DFT results

MgRuGa, (100) film, ~10 Å thick, indexed on the ordered crystal's axes, outermost Ga replaced by In
functional: PBEsol
mean distance to the closest neighbouring atom: 2.596 Å
z_max − z_min of the atomic positions: 9.465 Å
substituent–host nearest-neighbor distance in the film: 2.664 Å

hexagonal Sc2CS (space group P63/mmc), (11-20) surface plane, film 3.4 angstroms in thickness
functional: r2SCAN
mean distance to the closest neighbouring atom: 2.198 Å
slab thickness d between the centres of the outermost atoms: 2.286 Å
closest atom–atom distance: 2.072 Å

cubic NiRu (space group Pm-3m), lattice parameters set to NiCu values
functional: r2SCAN
mean distance to the closest neighbouring atom: 2.422 Å
mean bond length between the Ru site and its 8 nearest neighbours: 2.422 Å

beta-SrCN2 (space group R-3m), (10-10) surface plane, film 4.6 angstroms in thickness
functional: HSE06
mean distance to the closest neighbouring atom: 1.528 Å
slab thickness d between the centres of the outermost atoms: 3.403 Å
closest atom–atom distance: 1.201 Å